Task: estimate the DFT (r2SCAN) result for Ag3Li4 (space group Immm).
Answer: volume of the unit cell (14 atoms) 223.2 Å³ and volume per atom 15.94 Å³

Task: estimate the DFT (r2SCAN) result for CoFeBaP2 (space group I-4m2).
Answer: cell volume (10 atoms) 176.2 Å³

Q: What does SCAN+rVV10 give for LaCaSe2 (space group P4/mmm)?
A: The unit-cell volume (4 atoms) is 108.7 Å³.

Q: What does PET-OMat-S+D3(BJ) (machine-learned potential) give for Zn3Hg3Se4Te2 (space group Cm)?
A: The unit cell volume is 668.0 Å³ and the number of atoms in the cell is 24.